## polar orthorhombic hafnium dioxide (Pca21), nearest-neighbor Ti_Hf–Y_Hf pair
HSE06 results
remark: the host may rearrange around Ti_Hf–Y_Hf(+1)
total magnetic moment in charge state +1: 2 μ_B

## alpha-aluminium oxide, nearest-neighbor C_O–Si_Al pair
HSE06 results
remark: C_O–Si_Al(+5) has rearranged away from the named sites; C_O–Si_Al(+5) may not be converged; the host may rearrange around C_O–Si_Al(+5)
total magnetic moment in charge state +5: 0 μ_B

## monoclinic ZrO2 (P21/c), Nb on Zr's site next to Sr on Zr's site
HSE06 results
total magnetic moment in charge state -1: 0 μ_B
total magnetic moment in charge state -2: 1 μ_B
total magnetic moment in charge state -3: 2 μ_B